DFT results

Compound	Method	Remark	Result
film of NaF (100) on LaCuO2 (01-12)	r2SCAN+rVV10 with HSE06 band edges	-	VBM of NaF relative to LaCuO2 -3.84 eV; CBM of NaF relative to LaCuO2 1.18 eV
P3121 Te(10-10) on P63mc BeO(11-20)	r2SCAN+rVV10 with HSE06 band edges	-	VBM of Te relative to BeO 3.74 eV; CBM of Te relative to BeO -5.44 eV
P4/nmm Bi2OS2(001) on Fm-3m CaTe(100)	r2SCAN+rVV10 with HSE06 band edges	-	VBM of Bi2OS2 relative to CaTe -0.929 eV; CBM of Bi2OS2 relative to CaTe -2.01 eV
film of XeF4 (10-2) on La2Si2O7 (011)	r2SCAN+rVV10 with HSE06 band edges	-	VBM of XeF4 relative to La2Si2O7 -1.69 eV; CBM of XeF4 relative to La2Si2O7 -3.99 eV
I-42d CdGeAs2(100) on I-42d CdSnP2(100), fit 3	r2SCAN+rVV10 with HSE06 band edges	not checked against measurements	VBM of CdGeAs2 relative to CdSnP2 0.44 eV; CBM of CdGeAs2 relative to CdSnP2 -0.30 eV
Cc Cu2SiS3(010) on I-42d SiO2(100)	r2SCAN+rVV10 with HSE06 band edges	-	VBM of Cu2SiS3 relative to SiO2 4.53 eV; CBM of Cu2SiS3 relative to SiO2 -0.79 eV
film of Ba3P4 (110) on PbS (100)	r2SCAN+rVV10 with HSE06 band edges	-	VBM of Ba3P4 relative to PbS -0.157 eV; CBM of Ba3P4 relative to PbS 0.470 eV
film of LiRhO2 (10-14) on BaSnO3 (100)	r2SCAN+rVV10 with HSE06 band edges	-	VBM of LiRhO2 relative to BaSnO3 1.64 eV; CBM of LiRhO2 relative to BaSnO3 2.44 eV
film of NaScO2 (0001) on GaAs (110)	r2SCAN+rVV10 with HSE06 band edges	-	VBM of NaScO2 relative to GaAs 0.352 eV; CBM of NaScO2 relative to GaAs 4.83 eV
film of Ar (100) on Ag2ZnSnS4 (001)	r2SCAN+rVV10 with HSE06 band edges	-	VBM of Ar relative to Ag2ZnSnS4 -5.53 eV; CBM of Ar relative to Ag2ZnSnS4 3.56 eV
film of Na3As (0001) on Na3P (0001)	r2SCAN+rVV10 with HSE06 band edges	-	VBM of Na3As relative to Na3P 0.266 eV; CBM of Na3As relative to Na3P -0.175 eV
P-4m2 CdZnTe2(100) [zincblende (110)] on P42/mnm MgSb2O6(100)	r2SCAN+rVV10 with HSE06 band edges	-	VBM of CdZnTe2 relative to MgSb2O6 2.89 eV; CBM of CdZnTe2 relative to MgSb2O6 1.15 eV
film of Ba3MgNb2O9 (0001) on SnO2 (101)	r2SCAN+rVV10 with HSE06 band edges	-	VBM of Ba3MgNb2O9 relative to SnO2 1.60 eV; CBM of Ba3MgNb2O9 relative to SnO2 3.00 eV
I-42d AgAlTe2(101) on I-42d ZnSnSb2(101), fit 2	r2SCAN+rVV10 with HSE06 band edges	this method missed its lab check	VBM of AgAlTe2 relative to ZnSnSb2 -0.63 eV; CBM of AgAlTe2 relative to ZnSnSb2 0.97 eV
film of LiBr (100) on Cu3TaS4 (100)	r2SCAN+rVV10 with HSE06 band edges	-	VBM of LiBr relative to Cu3TaS4 -1.31 eV; CBM of LiBr relative to Cu3TaS4 1.98 eV
Fm-3m Na2S(110) on Pn-3m SiC2N4(110), fit 2	r2SCAN+rVV10 with HSE06 band edges	-	VBM of Na2S relative to SiC2N4 0.660 eV; CBM of Na2S relative to SiC2N4 -1.32 eV
film of GeS (100) on TiO2 (101) [P42/mnm]	r2SCAN+rVV10 with HSE06 band edges	-	VBM of GeS relative to TiO2 2.42 eV; CBM of GeS relative to TiO2 0.74 eV
I-42d AgAlTe2(103) on C2/m Ga2O3(100)	r2SCAN+rVV10 with HSE06 band edges	-	VBM of AgAlTe2 relative to Ga2O3 2.80 eV; CBM of AgAlTe2 relative to Ga2O3 0.60 eV
film of BaSiN2 (010) on cubic LaAlO3 (110)	r2SCAN+rVV10 with HSE06 band edges	-	VBM of BaSiN2 relative to LaAlO3 4.24 eV; CBM of BaSiN2 relative to LaAlO3 3.50 eV
F-43m CdS(110) on P-43n Ag3PO4(110)	r2SCAN+rVV10 with HSE06 band edges	-	VBM of CdS relative to Ag3PO4 -0.41 eV; CBM of CdS relative to Ag3PO4 -0.07 eV
film of CuInSe2 (101) on AlN (11-20)	r2SCAN+rVV10 with HSE06 band edges	-	VBM of CuInSe2 relative to AlN 1.93 eV; CBM of CuInSe2 relative to AlN -2.98 eV
film of Li2O (111) on Ag2SO4 (001)	r2SCAN+rVV10 with HSE06 band edges	-	VBM of Li2O relative to Ag2SO4 -0.350 eV; CBM of Li2O relative to Ag2SO4 3.15 eV
Pa-3 ZnSe2(110) on Fd-3m C(110)	r2SCAN+rVV10 with HSE06 band edges	-	VBM of ZnSe2 relative to C 1.16 eV; CBM of ZnSe2 relative to C -2.50 eV
film of AlP (110) on RuSi (110)	r2SCAN+rVV10 with HSE06 band edges	-	VBM of AlP relative to RuSi -1.27 eV; CBM of AlP relative to RuSi 0.30 eV
film of cubic C (111) on trigonal La2O3 (0001)	r2SCAN+rVV10 with HSE06 band edges	-	VBM of C relative to La2O3 2.53 eV; CBM of C relative to La2O3 2.56 eV
film of hexagonal MoS2 (0001) on MoSe2 (0001), coincidence cell 2	r2SCAN+rVV10 with HSE06 band edges	-	VBM of MoS2 relative to MoSe2 -0.433 eV; CBM of MoS2 relative to MoSe2 -0.388 eV
film of Na2O (111) on TlInSe2 (110)	r2SCAN+rVV10 with HSE06 band edges	-	VBM of Na2O relative to TlInSe2 -0.999 eV; CBM of Na2O relative to TlInSe2 1.64 eV
film of LaCrO3 (100) on TmOI (001)	r2SCAN+rVV10 with HSE06 band edges	4f levels left out	VBM of LaCrO3 relative to TmOI 0.49 eV; CBM of LaCrO3 relative to TmOI 0.88 eV
film of MgTe (10-10) on GeSe (100)	r2SCAN+rVV10 with HSE06 band edges	-	VBM of MgTe relative to GeSe -0.80 eV; CBM of MgTe relative to GeSe 0.98 eV
film of La2Zr2O7 (110) on La2TiO5 (001)	r2SCAN+rVV10 with HSE06 band edges	-	VBM of La2Zr2O7 relative to La2TiO5 -0.262 eV; CBM of La2Zr2O7 relative to La2TiO5 0.190 eV
Cm AlGa3N4(010) [wurtzite (11-20)] on I4/mmm BaO2(001)	r2SCAN+rVV10 with HSE06 band edges	-	VBM of AlGa3N4 relative to BaO2 1.18 eV; CBM of AlGa3N4 relative to BaO2 1.06 eV
film of PbS (110) on BaZrO3 (110), coincidence cell 2	r2SCAN+rVV10 with HSE06 band edges	-	VBM of PbS relative to BaZrO3 2.21 eV; CBM of PbS relative to BaZrO3 -2.02 eV